According to r2SCAN, Au5HfMg4 (P4/mmm, no. 123) has a plasma frequency of 6.69 eV, a Fermi velocity vF (rms) of 9.62 ×10⁵ m/s, a resistivity–mean free path product (ρλ) of 11.0 ×10⁻¹⁶ Ω m², a minimum plasma frequency of 5.96 eV, a maximum plasma frequency of 7.03 eV and a product of resistivity and electron mean free path along the most favourable axis of 9.72 ×10⁻¹⁶ Ω m². At the r2SCAN level, FeTa3Zr2 (R-3m, no. 166) shows a plasma frequency of 2.79 eV, a Fermi velocity vF (rms) of 2.75 ×10⁵ m/s, a resistivity–mean free path product (ρλ) of 19.1 ×10⁻¹⁶ Ω m², a minimum plasma frequency of 2.33 eV, a maximum plasma frequency of 3.00 eV and a product of resistivity and electron mean free path along the most favourable axis of 17.1 ×10⁻¹⁶ Ω m². At the r2SCAN level, Au3Cu2La2 (Cmcm, no. 63) shows a plasma frequency of 3.41 eV, a Fermi velocity vF (rms) of 4.00 ×10⁵ m/s, a resistivity–mean free path product (ρλ) of 18.0 ×10⁻¹⁶ Ω m², a minimum plasma frequency of 2.92 eV, a maximum plasma frequency of 3.72 eV and a product of resistivity and electron mean free path along the most favourable axis of 15.3 ×10⁻¹⁶ Ω m². According to r2SCAN, MgCu2-type Zn2Zr has a plasma frequency of 4.19 eV, a Fermi velocity vF (rms) of 5.01 ×10⁵ m/s, a resistivity–mean free path product (ρλ) of 14.8 ×10⁻¹⁶ Ω m² and a spin polarisation of the current of 2 %. According to r2SCAN, Ba2In2Mg3 (C2/m, no. 12) has a plasma frequency of 3.31 eV, a Fermi velocity vF (rms) of 5.38 ×10⁵ m/s, a resistivity–mean free path product (ρλ) of 25.8 ×10⁻¹⁶ Ω m², a minimum plasma frequency of 2.28 eV, a maximum plasma frequency of 3.78 eV and a product of resistivity and electron mean free path along the most favourable axis of 20.8 ×10⁻¹⁶ Ω m². According to r2SCAN, Rh4Sb3Si (Pm, no. 6) has a plasma frequency of 3.18 eV, a Fermi velocity vF (rms) of 4.46 ×10⁵ m/s, a resistivity–mean free path product (ρλ) of 24.5 ×10⁻¹⁶ Ω m², a minimum plasma frequency of 2.71 eV, a maximum plasma frequency of 3.80 eV and a product of resistivity and electron mean free path along the most favourable axis of 18.8 ×10⁻¹⁶ Ω m². At the r2SCAN+rVV10 level, Ag3Cl8Sn (C222, no. 21) shows a plasma frequency of 1.66 eV, a Fermi velocity vF (rms) of 2.33 ×10⁵ m/s, a resistivity–mean free path product (ρλ) of 57.5 ×10⁻¹⁶ Ω m², a minimum plasma frequency of 0.13 eV, a maximum plasma frequency of 2.14 eV and a product of resistivity and electron mean free path along the most favourable axis of 35.8 ×10⁻¹⁶ Ω m². At the r2SCAN level, B2Cu2N3Y3 (I4/mmm, no. 139) shows a plasma frequency of 4.58 eV, a Fermi velocity vF (rms) of 6.27 ×10⁵ m/s, a resistivity–mean free path product (ρλ) of 15.7 ×10⁻¹⁶ Ω m², a minimum plasma frequency of 2.33 eV, a maximum plasma frequency of 5.36 eV and a product of resistivity and electron mean free path along the most favourable axis of 11.7 ×10⁻¹⁶ Ω m². According to r2SCAN, Mg3Pd3Sn (Cmmm, no. 65) has a plasma frequency of 4.95 eV, a Fermi velocity vF (rms) of 6.87 ×10⁵ m/s, a resistivity–mean free path product (ρλ) of 15.1 ×10⁻¹⁶ Ω m², a minimum plasma frequency of 3.92 eV, a maximum plasma frequency of 5.61 eV and a product of resistivity and electron mean free path along the most favourable axis of 13.1 ×10⁻¹⁶ Ω m². At the r2SCAN level, Sr2LaZn (P4mm) shows a plasma frequency of 1.64 eV, a Fermi velocity vF (rms) of 3.27 ×10⁵ m/s, a resistivity–mean free path product (ρλ) of 67.1 ×10⁻¹⁶ Ω m², a minimum plasma frequency of 1.14 eV, a maximum plasma frequency of 1.84 eV and a product of resistivity and electron mean free path along the most favourable axis of 54.0 ×10⁻¹⁶ Ω m². According to r2SCAN, Ru2ZnSi (Cmcm) has a plasma frequency of 4.59 eV, a Fermi velocity vF (rms) of 5.03 ×10⁵ m/s, a resistivity–mean free path product (ρλ) of 13.3 ×10⁻¹⁶ Ω m², a minimum plasma frequency of 2.62 eV, a maximum plasma frequency of 5.75 eV and a product of resistivity and electron mean free path along the most favourable axis of 8.53 ×10⁻¹⁶ Ω m². At the r2SCAN level, Fe2Rh9Ru (P4/mmm, no. 123) shows a plasma frequency of 4.69 eV, a Fermi velocity vF (rms) of 3.47 ×10⁵ m/s, a resistivity–mean free path product (ρλ) of 8.40 ×10⁻¹⁶ Ω m², a minimum plasma frequency of 3.25 eV, a maximum plasma frequency of 5.26 eV and a product of resistivity and electron mean free path along the most favourable axis of 6.72 ×10⁻¹⁶ Ω m². At the r2SCAN level, Bi2PtZr6 (P-62m, no. 189) shows a plasma frequency of 3.17 eV, a Fermi velocity vF (rms) of 3.69 ×10⁵ m/s, a resistivity–mean free path product (ρλ) of 18.6 ×10⁻¹⁶ Ω m², a minimum plasma frequency of 1.72 eV, a maximum plasma frequency of 4.91 eV and a product of resistivity and electron mean free path along the most favourable axis of 7.85 ×10⁻¹⁶ Ω m². At the r2SCAN level, Ge3LaOs (I4mm, no. 107) shows a plasma frequency of 3.76 eV, a Fermi velocity vF (rms) of 5.29 ×10⁵ m/s, a resistivity–mean free path product (ρλ) of 19.7 ×10⁻¹⁶ Ω m², a minimum plasma frequency of 3.25 eV, a maximum plasma frequency of 4.61 eV and a product of resistivity and electron mean free path along the most favourable axis of 13.4 ×10⁻¹⁶ Ω m². According to r2SCAN, RhSn4Zn (I4/mcm, no. 140) has a plasma frequency of 4.40 eV, a Fermi velocity vF (rms) of 5.86 ×10⁵ m/s, a resistivity–mean free path product (ρλ) of 16.1 ×10⁻¹⁶ Ω m², a minimum plasma frequency of 3.52 eV, a maximum plasma frequency of 5.77 eV and a product of resistivity and electron mean free path along the most favourable axis of 10.2 ×10⁻¹⁶ Ω m². At the r2SCAN level, Y2Cu2Al (Immm) shows a plasma frequency of 4.18 eV, a Fermi velocity vF (rms) of 4.47 ×10⁵ m/s, a resistivity–mean free path product (ρλ) of 13.6 ×10⁻¹⁶ Ω m², a minimum plasma frequency of 3.43 eV, a maximum plasma frequency of 4.79 eV and a product of resistivity and electron mean free path along the most favourable axis of 10.7 ×10⁻¹⁶ Ω m².